LaNiO2 (P4/mmm), ε_[001] = +2.4%, uniaxial by PBEsol+DMFT => electronic heat capacity coefficient γ 27.016 mJ/(mol K²)
InYZn (P63mc) by DFT (r2SCAN) => energy above hull 0.0 meV/atom, cohesive energy 3.26 eV/atom, states at Fermi level 0.14 per eV per atom, unenhanced Sommerfeld coefficient 0.96 mJ/(mol K²), density 6.59 g/cm³
Co7Cu (Fm-3m) by PBEsol+DMFT => electronic heat capacity coefficient γ 190.80 mJ/(mol K²)
Cu3LuPt2 (R3m) by DFT (r2SCAN) => energy above hull 33 meV/atom, cohesive energy 5.15 eV/atom, states at Fermi level 0.30 per eV per atom, unenhanced Sommerfeld coefficient 4.26 mJ/(mol K²), density 14.09 g/cm³, formation energy with spin-orbit coupling -0.570 eV/atom
Pd7Ge2Te (I4/mmm) by DFT (r2SCAN) => energy above hull 51 meV/atom, cohesive energy 4.26 eV/atom, states at Fermi level 0.33 per eV per atom, unenhanced Sommerfeld coefficient 7.8 mJ/(mol K²), density 10.22 g/cm³, formation energy with spin-orbit coupling -0.384 eV/atom
Cu5Mg6Ni (Immm) by DFT (r2SCAN) => energy above hull 58 meV/atom, cohesive energy 2.93 eV/atom, states at Fermi level 0.33 per eV per atom, unenhanced Sommerfeld coefficient 9.2 mJ/(mol K²), density 4.84 g/cm³
La2Pd4SnZn3 (P-4m2) by DFT (r2SCAN) => energy above hull 55 meV/atom, cohesive energy 3.90 eV/atom, states at Fermi level 0.57 per eV per atom, unenhanced Sommerfeld coefficient 13.4 mJ/(mol K²), density 8.35 g/cm³, formation energy with spin-orbit coupling -0.707 eV/atom
Co3NiSi8 (Pm-3m) by r²SCAN, harmonic => vibrational entropy at 298 K by r2SCAN 235 J/(mol K), highest phonon at Γ without the LO shift by r2SCAN 412 cm⁻¹, most imaginary phonon (negative, or 0 if there is none) by r2SCAN 0 cm⁻¹, lowest optical phonon at Γ (negative if imaginary) by r2SCAN 197 cm⁻¹, mean phonon frequency by r2SCAN 298 cm⁻¹, zero-point energy by r2SCAN 55.4 meV per atom
LaCoSi3 (Cmmm) by DFT (r2SCAN) => energy above hull 102 meV/atom, cohesive energy 5.05 eV/atom, states at Fermi level 0.45 per eV per atom, unenhanced Sommerfeld coefficient 5.25 mJ/(mol K²), density 5.23 g/cm³
HfNiPd6 (P4/mmm) by DFT (r2SCAN) => energy above hull 49 meV/atom, cohesive energy 4.89 eV/atom, states at Fermi level 0.59 per eV per atom, unenhanced Sommerfeld coefficient 11.20 mJ/(mol K²), density 12.09 g/cm³, formation energy with spin-orbit coupling -0.440 eV/atom
BaPdAl4 (Pmma) by DFT (r2SCAN) => energy above hull 32 meV/atom, cohesive energy 3.90 eV/atom, states at Fermi level 0.26 per eV per atom, unenhanced Sommerfeld coefficient 3.72 mJ/(mol K²), density 4.43 g/cm³
YPdRuO5 (P21/c) by PET-OMat, harmonic, on a structure that the potential relaxed and DFT didn't => ratio of the lowest phonon gap's upper edge to its lower (1 if there is no gap) by a learned potential 1.02, zero-point energy by a learned potential 59.7 meV per atom, vibrational entropy at 298 K by a learned potential 169.6 J/(mol K)
MnTi3 (Immm) by r²SCAN+DMFT at 600 K with a fixed double counting => magnetic ions' share of the states at the poorer edge of the gap by DMFT, taken as 0 if there is no gap or a wide band sets it 0.00 %, electronic heat capacity coefficient by DMFT 6.52 mJ/(mol K²)
Ag3In2Mg3 (Pmmn) by DFT (r2SCAN) => energy above hull 37 meV/atom, cohesive energy 2.45 eV/atom, states at Fermi level 0.22 per eV per atom, unenhanced Sommerfeld coefficient 4.16 mJ/(mol K²), density 6.68 g/cm³
AlAsN2Ti4 (P-6m2) by DFT (r2SCAN) => energy above hull 77 meV/atom, cohesive energy 5.68 eV/atom, states at Fermi level 0.44 per eV per atom, unenhanced Sommerfeld coefficient 8.24 mJ/(mol K²), density 5.13 g/cm³
B4Nb3 (Immm) by DFT (r2SCAN) => vibrational entropy (50 K) 2.1 J/(mol K), vibrational entropy (100 K) 15.4 J/(mol K), vibrational entropy (200 K) 57.4 J/(mol K), vibrational entropy (298 K) 99.4 J/(mol K), vibrational entropy (600 K) 198.8 J/(mol K), vibrational entropy (1000 K) 282.1 J/(mol K)
PtRhSi (F-43m) by DFT (r2SCAN) => lowest optical phonon at the zone centre (negative if imaginary) 213.4 cm⁻¹, mean linear thermal expansion coefficient at 300 K 6.987 10⁻⁶/K, mean Grüneisen parameter at 300 K 1.929, heat capacity at constant pressure at 300 K 68.61 J/(mol K), entropy at 298.15 K 84.78 J/(mol K)
InLa4SeTe2 (P2/m) by r²SCAN+rVV10 => energy above hull 41 meV/atom, cohesive energy 5.03 eV/atom, states at Fermi level 0.55 per eV per atom, unenhanced Sommerfeld coefficient 10.40 mJ/(mol K²), density 6.35 g/cm³, formation energy with spin-orbit coupling -1.620 eV/atom
Gd4PtSi3 (Pm) by DFT (r2SCAN) => energy above hull 37 meV/atom, cohesive energy 5.39 eV/atom, states at Fermi level 0.54 per eV per atom, unenhanced Sommerfeld coefficient 10.16 mJ/(mol K²), density 8.27 g/cm³, formation energy with spin-orbit coupling -0.920 eV/atom
AlCoNi2 (P4/mmm) by PBEsol+DMFT => electronic heat capacity coefficient γ 32.788 mJ/(mol K²)
GaLa2Ru2 (C2/c) by DFT (r2SCAN) => energy above hull 31 meV/atom, cohesive energy 5.10 eV/atom, states at Fermi level 0.41 per eV per atom, unenhanced Sommerfeld coefficient 4.80 mJ/(mol K²), density 8.27 g/cm³
Ga4As3P (P-43m) by DFT (r2SCAN) => vibrational entropy (50 K) 24.0 J/(mol K), vibrational entropy (100 K) 76.8 J/(mol K), vibrational entropy (200 K) 173.6 J/(mol K), vibrational entropy (298 K) 244.0 J/(mol K), vibrational entropy (600 K) 376.8 J/(mol K), vibrational entropy (1000 K) 476.8 J/(mol K)
Ca2Ir2Pt (Immm) by DFT (r2SCAN) => energy above hull 81 meV/atom, cohesive energy 5.45 eV/atom, states at Fermi level 0.39 per eV per atom, unenhanced Sommerfeld coefficient 4.55 mJ/(mol K²), density 10.58 g/cm³, formation energy with spin-orbit coupling -0.618 eV/atom
CuFSeSr (P4/nmm) by PET-OMAD-S (machine-learned potential) => lowest optical phonon at the zone centre (negative if imaginary) 52.00 cm⁻¹, mean linear thermal expansion coefficient at 300 K 23.36 10⁻⁶/K, mean Grüneisen parameter at 300 K 1.974, heat capacity at constant pressure at 300 K 98.48 J/(mol K), entropy at 298.15 K 146.40 J/(mol K)
DyInRh (P-62m) by DFT (r2SCAN) => energy above hull 6 meV/atom, states at Fermi level 0.59 per eV per atom, unenhanced Sommerfeld coefficient 4.14 mJ/(mol K²), density 10.05 g/cm³
Li14O14Pb3Rb2 (Immm) by DFT (r2SCAN) => vibrational entropy (50 K) 50 J/(mol K), vibrational entropy (100 K) 152 J/(mol K), vibrational entropy (200 K) 393 J/(mol K), vibrational entropy (298 K) 617 J/(mol K), vibrational entropy (600 K) 1109 J/(mol K), vibrational entropy (1000 K) 1511 J/(mol K)
ZrN (P63/mmc) by r²SCAN, harmonic => ratio of the lowest phonon gap's upper edge to its lower (1 if there is no gap) by r2SCAN 1.29, zero-point energy by r2SCAN 65.3 meV per atom, vibrational entropy at 298 K by r2SCAN 35.4 J/(mol K) [expt.: ZrN (Fm-3m): standard entropy 9.29 cal/(mol K) (S(298.15 K) - S(0 K))]
F6TiZn (R-3) by DFT (r2SCAN) => vibrational entropy (50 K) 14.4 J/(mol K), vibrational entropy (100 K) 52.8 J/(mol K), vibrational entropy (200 K) 129.6 J/(mol K), vibrational entropy (298 K) 190.4 J/(mol K), vibrational entropy (600 K) 316.0 J/(mol K), vibrational entropy (1000 K) 414.4 J/(mol K)
BiAuO2 (P21/m) by r²SCAN+rVV10 => vibrational entropy (50 K) 20.0 J/(mol K), vibrational entropy (100 K) 48.0 J/(mol K), vibrational entropy (200 K) 91.6 J/(mol K), vibrational entropy (298 K) 123.2 J/(mol K), vibrational entropy (600 K) 187.2 J/(mol K), vibrational entropy (1000 K) 236.8 J/(mol K)
N2STi2 (P-3m1) by PET-OMAD-S (machine-learned potential) => lowest optical phonon at the zone centre (negative if imaginary) 176.7 cm⁻¹, mean linear thermal expansion coefficient at 300 K 7.777 10⁻⁶/K, thermal expansion coefficient across the c axis at 300 K 4.116 10⁻⁶/K, thermal expansion coefficient along the c axis at 300 K 15.10 10⁻⁶/K, mean Grüneisen parameter at 300 K 1.546, heat capacity at constant pressure at 300 K 95.70 J/(mol K)
glassy (Zr0.42Te0.58)O2 by r²SCAN+rVV10 (remark: a learned potential made the glass) => vibrational entropy at 300 K 2.63 k_B per atom, zero-point energy 64.7 meV/atom
amorphous La30Zr29Al24Hf17 oxide by r²SCAN+rVV10 (remark: a learned potential made the glass) => vibrational entropy at 300 K 2.42 k_B per atom, zero-point energy 67.7 meV/atom